Task: estimate the r²SCAN+D4 result for alpha-uranium disilicide.
Answer: cell volume V 221.8 Å³, number of atoms in the cell 12 and volume per atom 18.48 Å³

Task: estimate the HSE result for GaCsO2 in Fd-3m.
Answer: cell volume V (32 atoms) 598.1 Å³

Q: What does PET-OMat-S (machine-learned potential) give for Ni2Pt3PdFe2 in Pmmm?
A: The cell volume V (Z = 1) is 105.0 Å³.

Task: estimate the rVV10 result for GeSe (germanium selenide) in R-3m.
Answer: cell volume V (hexagonal axes, 12 atoms) 303.5 Å³ and volume per atom 25.29 Å³

Q: What does HSE give for BeMg2Te3 in Cc?
A: The cell volume V is 707.4 Å³, the number of atoms in the cell is 24 and the volume per atom is 29.48 Å³.

Task: estimate the r²SCAN result for MoTi3C3 in Cmcm.
Answer: cell volume V 315.0 Å³ and number of atoms in the cell 28

Task: estimate the r²SCAN result for CsLiI2 in P-3m1.
Answer: cell volume V (4 atoms) 162.5 Å³

Task: estimate the r²SCAN result for Y8IrGa2 in C2/m.
Answer: cell volume V 591.4 Å³ and number of atoms in the cell 22

Q: What does optB86b-vdW give for Pt2NiAl in P4/mmm?
A: The cell volume V (Z = 1) is 54.48 Å³.

Task: estimate the r²SCAN result for Al3FeSi2 in I4cm.
Answer: cell volume V (24 atoms) 343.0 Å³

Task: estimate the LDA result for half-Heusler TaFeSb in F-43m.
Answer: cell volume V 198.7 Å³ and number of formula units Z 4

Q: What does r²SCAN give for Au2PdSe in Cmcm?
A: The cell volume V is 295.7 Å³, the number of atoms in the cell is 16 and the volume per atom is 18.48 Å³.

Q: What does PET-OMAD-S (machine-learned potential) give for IrLiRb2I6 in P-3m1?
A: The cell volume V (10 atoms) is 381.6 Å³.

Q: What does rVV10 give for BiMgSbF8 in Cm?
A: The cell volume V is 317.3 Å³, the number of formula units Z is 2 and the volume per atom is 14.42 Å³.

Q: What does r²SCAN give for TaVMo2B4 in Pm?
A: The cell volume V is 81.76 Å³ and the number of formula units Z is 1.

Q: What does HSE give for PdMoZr2 in P4/mmm?
A: The cell volume V (Z = 1) is 73.75 Å³ and the volume per atom is 18.44 Å³.

Task: estimate the PET-OMat-S (machine-learned potential) result for Au2SrEuAs2 in P-3m1.
Answer: cell volume V (6 atoms) 148.8 Å³

Task: estimate the GGA-PBEsol result for CdPdP4 in Pc.
Answer: cell volume V 214.2 Å³, number of formula units Z 2 and volume per atom 17.85 Å³

Q: What does MACE-MPA-0 (machine-learned potential) give for BaGd2O3 in P-3m1 (remark: not the ground state)?
A: The cell volume V is 102.5 Å³ and the number of atoms in the cell is 6.

Task: estimate the r²SCAN result for MnAu2 in I4/mmm.
Answer: cell volume V 100.4 Å³ and number of formula units Z 2

Task: estimate the r²SCAN+rVV10 result for Mn3Cl8 in C2/m.
Answer: cell volume V 505.1 Å³ and number of formula units Z 2

Q: What does r²SCAN+U+rVV10 give for FeCl2·2H2O in C2/m?
A: The cell volume V is 217.8 Å³ and the number of atoms in the cell is 18.

Q: What does PET-MAD-S 1.6 (machine-learned potential) give for Ga4Sc3Si2 in P-62m?
A: The cell volume V (9 atoms) is 157.2 Å³.

Task: estimate the r²SCAN+D4 result for In2EuAs2 in P6_3/mmc.
Answer: cell volume V (10 atoms) 275.0 Å³